{"formula": "Ru2NiBaO8", "sg": "C2/m", "xc": "r2SCAN+U", "net moment [μB/formula unit]": 0.00}
{"formula": "Ca6MgC7O21", "sg": "R-3", "xc": "DFT (r2SCAN)", "total magnetic moment [μB per formula unit]": 0.00}
{"formula": "La2Te2S", "sg": "Cmc21", "xc": "r2SCAN+rVV10", "net moment [μB/formula unit]": 0.00}
{"formula": "Al7Ru5Si", "sg": "I4mm", "xc": "DFT (r2SCAN)", "magnetic moment per formula unit [μB]": 0.00}
{"formula": "calcium hexafluorosilicate", "sg": "Pn-3", "xc": "DFT (r2SCAN)", "net magnetisation [μB per formula unit]": 0.00}
{"formula": "indium oxide", "sg": "Pna21", "xc": "r2SCAN+rVV10", "net moment [μB/formula unit]": 0.00}
{"formula": "ZnRaOS", "sg": "Cmcm", "xc": "hybrid DFT (HSE06)", "net magnetisation [μB per formula unit]": 0.00}
{"formula": "RuInO4", "sg": "P21/c", "xc": "DFT (r2SCAN)", "net magnetisation [μB per formula unit]": 0.00}
{"formula": "Ti2NiMnO6", "sg": "R3", "xc": "hybrid DFT (HSE06)", "remark": "not the ground state", "total spin moment [μB/formula unit]": 7.0}
{"formula": "Hf4Ge5Se5", "sg": "I4mm", "xc": "r2SCAN+rVV10", "magnetic moment [μB per formula unit]": 0.00}
{"formula": "HgRaS2", "sg": "Cmc21", "xc": "vdW-DF-cx", "total spin moment per formula unit [μB]": 0.00}
{"formula": "MgSrSbF", "sg": "R-3m", "xc": "r2SCAN+rVV10", "net magnetic moment [μB per formula unit]": 0.00}
{"formula": "Cr5NaSe8", "sg": "C2/m", "xc": "DFT (r2SCAN)", "net magnetic moment [μB per formula unit]": 15.01}
{"formula": "LaSb2O5N", "sg": "Cm", "xc": "hybrid DFT (HSE06)", "magnetic moment [μB per formula unit]": 0.00}
{"formula": "CaLaFeO4", "sg": "P4/nmm", "xc": "r2SCAN+U+rVV10", "total spin moment per formula unit [μB]": 0.00}
{"formula": "NiLaF6", "sg": "P-1", "xc": "r2SCAN+U", "magnetic moment [μB/formula unit]": 0.00}